First-principles data

- Bi3TeSe3 (P2_1/m): DFT (PBEsol) unit-cell volume (14 atoms) 448.9 Å³
- Cr3MgSr4O10 (I-4m2): DFT (PBEsol) unit cell volume 452.6 Å³, number of formula units Z 2, volume per atom 12.57 Å³
- PtNiCo4Fe6 (C2/m): DFT (PBEsol) volume of the unit cell 272.8 Å³, number of atoms in the cell 24, volume per atom 11.37 Å³
- CdMg3O4 (Imm2): r2SCAN meta-GGA unit cell volume 194.7 Å³, number of atoms in the cell 16
- Fe3H2 (P-31c): r2SCAN meta-GGA unit-cell volume 158.6 Å³, number of formula units Z 4
- 3R-MoSe2: r2SCAN+rVV10 cell volume V (hexagonal axes, 9 atoms) 186.3 Å³
- SnTiSr2O6 (I4/m): PBEsol+U volume of the unit cell (20 atoms) 253.9 Å³
- AlNiP (F-43m): r2SCAN meta-GGA unit cell volume 160.2 Å³, number of formula units Z 4, volume per atom 13.35 Å³
- NaBa2La2Zn12 (I4/mmm): r2SCAN+rVV10 volume of the conventional unit cell (Z = 2) 799.0 Å³
- CrSc2ZnO6 (Pmc2_1): r2SCAN+U volume of the unit cell (60 atoms) 659.4 Å³, volume per atom 10.99 Å³
- Sn2AlY2 (Immm): PET-OMat-S (machine-learned potential) volume of the unit cell 256.2 Å³, number of formula units Z 2
- Mn4LiC3 (P4/mmm): r2SCAN meta-GGA unit cell volume (Z = 1) 88.32 Å³, volume per atom 11.04 Å³
- VTiSi (Pnma): r2SCAN meta-GGA volume of the unit cell (Z = 4) 171.6 Å³, volume per atom 14.30 Å³
- TlCsTeS2 (Cmc2_1): r2SCAN+rVV10 unit cell volume (Z = 4) 646.0 Å³, volume per atom 32.30 Å³
- anhydrous guanine (C5H5N5O): r2SCAN+rVV10 conventional cell volume 544.0 Å³, number of formula units Z 4
- Ti2LiS4 (P3m1): vdW-DF-cx cell volume 118.7 Å³, number of formula units Z 1
- Al3Ru5 (Cmmm): DFT (PBEsol) (remark: not the ground state) unit cell volume (Z = 2) 214.3 Å³, volume per atom 13.39 Å³
- InAl3Se4 (P1): r2SCAN+D3(BJ) unit cell volume 211.5 Å³, number of formula units Z 1, volume per atom 26.44 Å³
- BAlP2 (P3m1): PET-OMAD-S (machine-learned potential) unit cell volume (4 atoms) 62.90 Å³, volume per atom 15.73 Å³
- GeO2 (P6_3mc): r2SCAN meta-GGA volume of the unit cell (18 atoms) 392.2 Å³
- BiAsS4 (I4_1/a): SevenNet-l3i5 (machine-learned potential) unit cell volume 559.4 Å³, number of formula units Z 4, volume per atom 23.31 Å³
- HfTa2Si6 (C222): r2SCAN meta-GGA unit cell volume 267.7 Å³, number of formula units Z 2
- NS (P2_1/c): r2SCAN+D3(BJ) volume of the conventional unit cell 130.3 Å³, number of atoms in the cell 8
- Al3GaPSb3 (Cm): HSE06 hybrid DFT volume of the unit cell 429.0 Å³, number of formula units Z 2
- LuF3 (P-3m1): DFT (PBE) (remark: doubtful) unit-cell volume 55.23 Å³, number of atoms in the cell 4, volume per atom 13.81 Å³
- Sc6Cs3O4N4 (P2_1/m): r2SCAN+rVV10 unit-cell volume 860.2 Å³, number of atoms in the cell 34, volume per atom 25.30 Å³
- Sr3TlNaO4 (R-3m): r2SCAN+rVV10 unit cell volume (hexagonal axes) 938.0 Å³, number of atoms in the cell 54
- ScAlO3 (C2/m): RPBE unit cell volume (Z = 4) 234.4 Å³
- RbTlSc2S4 (P-6m2): HSE06 hybrid DFT unit-cell volume (8 atoms) 190.3 Å³
- Hg5S4Te (I-4m2): PET-OMat-S (machine-learned potential) cell volume V 576.7 Å³, number of formula units Z 2, volume per atom 28.83 Å³
- Ge2As2O (Cmc2_1): optB86b-vdW volume of the conventional unit cell 420.8 Å³, number of formula units Z 4
- SnCdPSb (R3m): DFT (PBEsol) volume of the unit cell (hexagonal axes, 12 atoms) 359.0 Å³, volume per atom 29.92 Å³